We ran PBEsol+DMFT on MnV<sub>2</sub>S<sub>6</sub> [C2/m, no. 12] and found that its Sommerfeld coefficient γ is 28.782 mJ/(mol K²).
We ran PBEsol+DMFT on the (100) surface of HfNi7As2 [I4/mmm] (3.7 Å film) and found that its Sommerfeld coefficient γ is 8.55 mJ/(mol K²).
When Cu<sub>2</sub>TeSe<sub>6</sub> [P-31m, no. 162] (constrained to the Pd<sub>2</sub>TeSe<sub>6</sub> lattice) is calculated with PBEsol+DMFT, the Sommerfeld coefficient γ is 12.447 mJ/(mol K²).
When infinite-layer CaCuO<sub>2</sub> is calculated with PBEsol+DMFT, the Sommerfeld coefficient γ is 3.620 mJ/(mol K²).
We ran PBEsol+DMFT on Mg<sub>2</sub>Fe<sub>2</sub>Ge<sub>2</sub>N [C2/m, no. 12] ((010)-plane biaxial strain: +1.5%, cell clamped out of plane) and found that its Sommerfeld coefficient γ is 12.061 mJ/(mol K²).
When rhombohedral Ni<sub>3</sub>C is calculated with PBEsol+DMFT, the Sommerfeld coefficient γ is 8.120 mJ/(mol K²).
We ran PBEsol+DMFT on Ta<sub>2</sub>Ti<sub>3</sub>CN<sub>4</sub> [P3m1, no. 156] and found that its Sommerfeld coefficient γ is 22.80 mJ/(mol K²).
We ran PBEsol+DMFT on the VCoAs (001) surface [Pnma, no. 62] (6.8 Å thick film) and found that its Sommerfeld coefficient γ is 17.505 mJ/(mol K²).